- tetragonal TiAl(110)/orthorhombic CaZrO₃(010): r2SCAN+rVV10 (remark: this method failed a lab check: work of separation) interfacial work of separation 1.87 J/m2
- tetragonal TeO₂(100)/orthorhombic Ba₂ZnBi₂(010): r2SCAN+rVV10 interfacial work of separation 0.98 J/m2, shortest interatomic distance across the interface 2.48 angstrom, interface dipole potential step ΔV 0.78 eV
- P6/mmm NbB2(10-11) on P63/mmc Mg(0001): r2SCAN+rVV10 interfacial work of separation 2.02 J/m2, shortest interatomic distance across the interface 2.32 angstrom, ΔΦ (NbB₂ relative to Mg) 0.55 eV
- Fm-3m CaF2(110) on I4/mcm AgAuF4(110), fit 2: r2SCAN+rVV10 interfacial work of separation 0.707 J/m2, shortest interatomic distance across the interface 2.31 angstrom, interface dipole potential step ΔV 0.0461 eV
- R3m InSe(0001) on Pmc21 AlInN2(110) [wurtzite (10-10)]: r2SCAN+rVV10 interfacial work of separation 0.42 J/m2, shortest interatomic distance across the interface 2.89 angstrom, interface dipole potential step ΔV -0.31 eV
- cubic La(100)/hexagonal Mg(101̄0): r2SCAN+rVV10 interfacial work of separation 1.45 J/m2, shortest interatomic distance across the interface 3.27 angstrom, ΔΦ (La relative to Mg) -0.772 eV
- Pm-3m LaPb3(111) on Fm-3m Co2MnSi(111): r2SCAN+rVV10 interfacial work of separation 2.33 J/m2, shortest interatomic distance across the interface 2.56 angstrom, ΔΦ (LaPb₃ relative to Co₂MnSi) -0.254 eV
- Pm-3m TbMg(110) on R-3c Ga2O3(01-12): r2SCAN+rVV10 (remark: this method failed a lab check: work of separation) interfacial work of separation 2.68 J/m2
- hexagonal CrSb(101̄0)/hexagonal Zr(0001): r2SCAN+rVV10 interfacial work of separation 2.78 J/m2, shortest interatomic distance across the interface 2.87 angstrom, ΔΦ (CrSb relative to Zr) 0.52 eV
- fcc Au(110)/orthorhombic LaScO₃(001): r2SCAN+rVV10 (remark: this method failed a lab check: work of separation) interfacial work of separation 1.11 J/m2
- bct Pa(110)/hexagonal WN(0001): r2SCAN+rVV10 interfacial work of separation 5.14 J/m2, shortest interatomic distance across the interface 2.29 angstrom, ΔΦ (Pa relative to WN) -3.54 eV
- P63/mmc Hf3Al3C5(0001) on Pm-3m RbMnF3(111): r2SCAN+rVV10 (remark: this method failed a lab check: work of separation) interfacial work of separation 1.58 J/m2